Gd₂WO₆ (P2₁2₁2₁, #19) by r2SCAN meta-GGA => magnetic moment 0.00 μB/formula unit
Si₃B₂O₆(BO₃)₂ (C2, #5) by DFT (PBE) => magnetic moment 0.00 μB per formula unit
ZrCoPd2 (Fm-3m) by r2SCAN meta-GGA => magnetic moment 0.00 μB per formula unit
TiRhNi₂ (I4/mmm, #139) by r2SCAN meta-GGA (remark: another spin order may be lower) => magnetic moment 1.06 μB per formula unit
chalcopyrite zinc germanium diarsenide (I4̄2d, #122) by r2SCAN+rVV10 => total magnetic moment 0.00 μB/formula unit
Gd₃ReO₇ (Cmcm, #63) by PBE+U (remark: other calculations of this phase find no net moment) => net magnetic moment 22.58 μB per formula unit
Ni₅Cu (Cm, #8) by DFT (PBE) (remark: another spin order may be lower) => total magnetic moment 2.77 μB per formula unit
Hf₆Sn₂O (Fm3̄m, #225) by r2SCAN meta-GGA => magnetic moment per formula unit 0.00 μB
MgSb₂Se₄ (C2/m, #12) by r2SCAN+rVV10 => total magnetic moment per formula unit 0.00 μB
Ru₄PtGa₅ (P4/mmm, #123) by r2SCAN meta-GGA => magnetic moment 0.35 μB/formula unit
Tl₂Ca₃O₆ (C2/m, #12) by r2SCAN meta-GGA => net magnetic moment 0.00 μB per formula unit
Sr₅Bi₃ (P6₃/mcm, #193) by r2SCAN+rVV10 (remark: the magnetic order is undecided) => net magnetic moment per formula unit 1.0 μB
ZnMn₂GeO₆ (R3, #146) by r2SCAN+U => net moment per formula unit 8.0 μB
nickel(II) metavanadate (C2/m, #12) by rMS-RPBEl (remark: other calculations of this phase find no net moment) => net magnetic moment 2.00 μB/formula unit
Mn₂FeAl (P4mm, #99) by r2SCAN meta-GGA => net moment 3.1 μB per formula unit
NbMnTe₄ (P2/m, #10) by HSE06 hybrid DFT => magnetic moment per formula unit 4.24 μB
CsFeSe2O8 (P321) by PBE+U => net moment 0.00 μB per formula unit
La₂AgAl₃ (P6/mmm, #191) by r2SCAN meta-GGA => net magnetic moment 0.41 μB/formula unit
Ba₃SiO₄(O₂) (C2/c, #15) by r2SCAN meta-GGA => magnetic moment per formula unit 0.00 μB
Co₂Cu₂Ni (P1̄, #2) by optPBE-vdW (remark: another spin order may be lower) => net moment per formula unit 3.61 μB
MgMn2Rh2P4 (P21/m) by r2SCAN+rVV10 => magnetic moment 3.08 μB per formula unit
Ba4TiSn3O12 (P4/mmm) by r2SCAN meta-GGA => magnetic moment per formula unit 0.00 μB
MnIr₃O₈ (R3̄m, #166) by DFT-LDA (remark: another spin order may be lower) => magnetic moment per formula unit 2.37 μB
Mg₁₅Os₆As₂H₃₆ (Imm2, #44) by r2SCAN meta-GGA => magnetic moment per formula unit 0.00 μB